CdAlF5 (space group Immm) | PBEsol | optical transition energy (median): 14.31 eV
AgH2OCl (space group Pmma), under biaxial strain of -2% in the (001) plane | r2SCAN | optical transition energy (median): 9.276 eV | E(ε) − E(0): 1.241 meV/atom | average in-plane stress (tensile positive): -0.604 GPa
ZnTiO3 (space group Pnma) | HSE06 | optical transition energy (median): 7.301 eV
ordered Si0.5Ge0.5 (space group P21), superlattice period 2 + 2 | HSEsol | optical transition energy (median): 3.174 eV
Ba2GeAs2 (space group P21/c) | mBEEF | optical transition energy (median): 3.444 eV
InAl4As4Sb (space group I-4m2), P = 2 GPa | r2SCAN | optical transition energy (median): 4.544 eV
MgGaSiN3 (space group Cc) | r2SCAN | optical transition energy (median): 9.210 eV
MgAl2O4 spinel, uniaxially strained by +1.5% along [111], zero transverse strain | r2SCAN-L | optical transition energy (median): 13.12 eV